First-principles data

formula, symmetry, case, functional, VBM depth below vacuum [eV]
BaSnSi3O9, P-6c2, "(11-20) surface, ending in half a plane of Si2O4 over O, from the bulk band edges", HSE06, 8.88
(0001)-oriented SrMg5Bi4 surface, P-3m1, -, r2SCAN+rVV10, 4.12